vdW-DF-cx run on Mg3Pt2Au [P4/mmm] finished: mean density of states in a window of roughly ±0.4 eV centred on EF = 0.254 states/eV per atom
r²SCAN+rVV10 run on TlGdS2 [R-3m] (remark: without LO-TO splitting) finished: ω_max(Γ) = 269 cm⁻¹
r²SCAN run on Ag2AsOF5 [Imm2] finished: electron mass parallel to the c-axis = 0.53 mₑ, me*[010] = 0.54 mₑ, electron effective mass along [100] = 0.57 mₑ
r²SCAN run on Sr2NiPd3Ge4 [P-4m2] finished: calculated band-gap energy = 0.0 eV